First-principles data

Crystal & Space group & Theory & Result \\
\hline
ScHf3C2Se2 & P3m1 & DFT (r2SCAN) & resistivity times mean free path along worst axis 47.2 ×10⁻¹⁶ Ω m² \\
Mo2RuPd & I4/mmm & DFT (r2SCAN) & resistivity times mean free path along worst axis 10.6 ×10⁻¹⁶ Ω m² \\
Sr5Ge2Si & I4/mcm & DFT (r2SCAN) & resistivity times mean free path along worst axis 541 ×10⁻¹⁶ Ω m² \\
Y4Ru3Pt & Pmmm & DFT (r2SCAN) & resistivity times mean free path along worst axis 13.7 ×10⁻¹⁶ Ω m² \\
Ba3Au4Bi2 & C2/m & r2SCAN+rVV10 & resistivity times mean free path along worst axis 382 ×10⁻¹⁶ Ω m² \\
CsHgF5 & Imma & DFT (r2SCAN) & resistivity times mean free path along worst axis 138 ×10⁻¹⁶ Ω m²; spin polarisation of current -44 % \\
La5Ga2Te2 & Cmce & r2SCAN+rVV10 & resistivity times mean free path along worst axis 65.7 ×10⁻¹⁶ Ω m²; spin polarisation of current 52 % \\
V2Ni3Ru & Cmmm & DFT (r2SCAN) & resistivity times mean free path along worst axis 18.2 ×10⁻¹⁶ Ω m² \\
Rh6PtCu & C2/m & DFT (r2SCAN) & resistivity times mean free path along worst axis 10.6 ×10⁻¹⁶ Ω m² \\
Ta2NiRh & P4mm & DFT (r2SCAN) & resistivity times mean free path along worst axis 29.4 ×10⁻¹⁶ Ω m² \\
MgHf2Nb3N6 & C2/m & DFT (r2SCAN) & resistivity times mean free path along worst axis 31.9 ×10⁻¹⁶ Ω m² \\
VFe2Ni & R-3m & DFT (r2SCAN) & resistivity times mean free path along worst axis 17.0 ×10⁻¹⁶ Ω m²; spin polarisation of current 8 % \\
Y3SiTe2 & Immm & r2SCAN+rVV10 & resistivity times mean free path along worst axis 28.3 ×10⁻¹⁶ Ω m² \\
ZrRh & Cmcm & DFT (r2SCAN) & resistivity times mean free path along worst axis 42.2 ×10⁻¹⁶ Ω m² \\
Ti6Co5 & Cmmm & DFT (r2SCAN) & resistivity times mean free path along worst axis 14.6 ×10⁻¹⁶ Ω m²; spin polarisation of current -5 % \\
Ba3Ga2Sn4 & C2/m & DFT (r2SCAN) & resistivity times mean free path along worst axis 35.5 ×10⁻¹⁶ Ω m² \\